Task: estimate the MS-PBEl result for NaLi<sub>3</sub>PtO<sub>4</sub> (P1) (remark: doubtful: it includes the strain energy of another functional's geometry).
Answer: total energy minus that of the Cm configuration in which 58% of pairs are unlike 76.08 meV atom⁻¹